Computed values

compound; symmetry; method; remark; result; experiment
Hf3O8Ti; P-43m; DFT (r2SCAN); -; "lowest optical phonon at the zone centre (negative if imaginary) 103.3 cm⁻¹; mean linear thermal expansion coefficient at 300 K 6.759 10⁻⁶/K; mean Grüneisen parameter at 300 K 1.726; heat capacity at constant pressure at 300 K 225.2 J/(mol K); entropy at 298.15 K 223.1 J/(mol K)"; -
Al8Au5Si2Y2; Cmmm; DFT (r2SCAN); -; "energy above hull 1 meV/atom; cohesive energy 4.37 eV/atom; states at Fermi level 0.34 per eV per atom; unenhanced Sommerfeld coefficient 13.4 mJ/(mol K²); density 7.49 g/cm³; formation energy with spin-orbit coupling -0.679 eV/atom"; -
CrMnTa; Imma; DFT (r2SCAN); -; "energy above hull 90 meV/atom; cohesive energy 4.89 eV/atom; states at Fermi level 1.00 per eV per atom; unenhanced Sommerfeld coefficient 7.05 mJ/(mol K²); density 11.64 g/cm³; formation energy with spin-orbit coupling -0.002 eV/atom"; -
FeMn4N2Ti2V; I4/mmm; PBEsol+DMFT; -; electronic heat capacity coefficient γ 60.27 mJ/(mol K²); -
Ca2GePd3; R-3m; DFT (r2SCAN); -; "vibrational entropy (50 K) 25.2 J/(mol K); vibrational entropy (100 K) 81.6 J/(mol K); vibrational entropy (200 K) 168.0 J/(mol K); vibrational entropy (298 K) 224.4 J/(mol K); vibrational entropy (600 K) 326.4 J/(mol K); vibrational entropy (1000 K) 402.6 J/(mol K)"; -
Cu7In3-based alloy with site fractions of 6/28 Ag on the Cu sublattice and 5/12 Pb on the In sublattice; -; DFT (r2SCAN); it fails the test of stability; "volume change on forming from the elements -6.85 %; heat of formation 0.0641 eV/atom; energy above competing phases 0.090 eV/atom"; -
omega-Fe; P6/mmm; DFT (r2SCAN); -; "energy above hull 144 meV/atom; cohesive energy 4.52 eV/atom; states at Fermi level 0.66 per eV per atom; unenhanced Sommerfeld coefficient 1.55 mJ/(mol K²); density 7.55 g/cm³"; "Fe (Im-3m): cohesive energy = 4.28 eV per atom (0 K); Fe (bcc, Im-3m): Sommerfeld coefficient = 5 mJ/(mol K²); Fe (α, bcc, Im-3m): density = 7.87 g/cm³ (298 K)"
Ni13In9 with Al on 4 of 9 In sites; -; DFT (r2SCAN); -; "volume change on forming from the elements -11.9 %; heat of formation -0.302 eV/atom; energy above competing phases 0.080 eV/atom"; -